{"formula": "V6CrAl", "sg": "Amm2", "xc": "r²SCAN", "DOS at EF [per eV per atom]": 1.19}
{"formula": "Sr₆ScAl(BO₃)₆", "sg": "R3̄", "xc": "r²SCAN", "ΔEf [eV/atom]": -3.14}
{"formula": "Cs2CaYbAs2", "sg": "P-4m2", "xc": "r2SCAN+rVV10", "optical absorption per unit volume of a small spherical particle in water between 400 and 700 nm [μm²/μm³]": 3.6, "optical absorption per unit volume of a small spherical particle in water between 700 and 1350 nm [μm²/μm³]": 2.8}
{"formula": "Ag₂Au₈Ge", "sg": "P4/mmm", "xc": "r²SCAN", "ΔEf [eV/atom]": 0.00}
{"formula": "CuAs2O6", "sg": "C2/c", "xc": "r2SCAN+U", "Neel temperature [K]": 11, "magnetic ordering temperature in the mean-field approximation [K]": 26, "TCW [K]": -27, "magnon bandwidth [meV]": 14, "speed of the fastest magnons [km s⁻¹]": 5.2, "velocity of the slowest spin waves [km s⁻¹]": 3.0}
{"formula": "YMnFeSi₂", "sg": "I4̄m2", "xc": "PET-OMat-S (machine-learned potential)", "ΔEf [eV/atom]": -0.67}
{"formula": "CsSbClF₃", "sg": "I4̄2m", "xc": "HSE06", "optical permittivity ε_opt": 2.66, "refractive index n": 1.63, "birefringence Δn": 0.175, "sub-gap reflectivity R": 0.058, "αel [Å³ per formula unit]": 12.2}
{"formula": "Ba₂Zn₃Al₄Si", "sg": "P4̄m2", "xc": "r²SCAN", "optical dielectric constant (real part, 633 nm)": 0.29, "imaginary part of the relative permittivity at 633 nm": 24}
{"formula": "Sr₂MgCu₃As₄", "sg": "P4̄m2", "xc": "r²SCAN", "V/N [Å3/atom]": 19.7}
{"formula": "PNO", "sg": "P3₂", "xc": "LDA", "remark": "doubtful: it includes the strain energy of another functional's geometry", "energy relative to the I212121 phase [meV atom⁻¹]": 16.25}
{"formula": "K2Ac2IrO7", "sg": "R-3c", "xc": "r²SCAN", "electron effective mass m* [mₑ]": 4.60}
{"formula": "ScPt₂Zn", "sg": "I4/mmm", "case": "-2.25% uniaxial strain along [100]", "xc": "MACE-MPA-0 (machine-learned potential)", "energy difference ΔE with respect to the unstrained lattice [meV atom⁻¹]": 3.083, "tension-positive uniaxial stress [GPa]": -2.684}
{"formula": "PdFe₅Pt", "sg": "Cm", "xc": "SCAN+rVV10", "density of states within about 0.4 eV of the Fermi energy [states/eV per atom]": 0.621, "DOS spin polarization near EF [%]": -59.24, "maximum site-projected spin moment [μ_B]": 2.966}
{"formula": "orthorhombic Ru₄Si₃ (001)/cubic Ca (100)", "xc": "r2SCAN+rVV10", "work per unit area to separate the interface into two free surfaces [J/m^2]": 2.74, "minimum interfacial distance [Å]": 2.80, "contact potential difference V_CPD [eV]": 1.82}
{"formula": "ErMoO4Br", "sg": "P-1", "xc": "r²SCAN", "incompressibility K [GPa]": 55.9}
{"formula": "SiGeO4", "sg": "Cmmm", "xc": "GGA-PBEsol", "calculated energy gap [eV]": 3.04}
{"formula": "Ca₃Mg₇Zn₂", "sg": "C2/m", "case": "neutral vacancy on the Mg sublattice (VMg) (6-fold site), 36-atom cell", "xc": "LDA", "density of states within about 0.4 eV of the Fermi energy [states/eV per atom]": 0.589}
{"formula": "Al₅P₃As₂", "sg": "C2", "case": "neutral vacancy on the P sublattice (VP) (site 2 of 2), 30-atom cell", "xc": "DD-r2SCANH", "remark": "doubtful", "calculated widest gap in the density of states around EF [eV]": 1.071}
{"formula": "C₄H₄O₄N₂", "sg": "P2₁/c", "xc": "r2SCAN+rVV10 and r2SCAN", "Fröhlich α (electrons)": 2.99, "polaron binding energy for electrons [meV]": 107, "electron polaron effective mass [mₑ]": 4.7, "hole Fröhlich coupling constant": 4.57, "polaronic binding energy of a hole [meV]": 174, "mean longitudinal optical phonon energy [meV]": 34}
{"formula": "CaCO₃-IIIb", "xc": "HSE06", "calculated energy gap [eV]": 7.10}
{"formula": "KMn2O(HPO4)(PO4)", "sg": "P21/m", "xc": "r2SCAN+U", "electron effective mass mn* (density of states) [mₑ]": 1.3, "conduction-band effective DOS at 300 K [per cm³]": 3.8e+19, "energy separation to the next conduction band of the same spin [eV]": 0.29, "separation between Ec↑ and Ec↓ [eV]": 2.43, "effective mass of a hole (m*h) [mₑ]": 2.6, "density-of-states mass md* for holes [mₑ]": 3.3}
{"formula": "K₂BiSbS₄", "sg": "P2/m", "xc": "r2SCAN+SOC", "r²SCAN energy gap with spin-orbit interaction [eV]": 1.01}
{"formula": "Ca₂BiF", "sg": "P4/nmm", "xc": "r²SCAN", "V/N [Å3/atom]": 24.2}
{"formula": "CsAgBr₂", "sg": "P4/nmm", "xc": "GGA-PBEsol", "directional harmonic mean hole mass ⟨1/mh*⟩⁻¹ [mₑ]": 0.979, "Hill shear modulus [GPa]": 3.97, "VRH Young's modulus [GPa]": 11.10, "c11 [GPa]": 23.56, "c12 [GPa]": 22.97}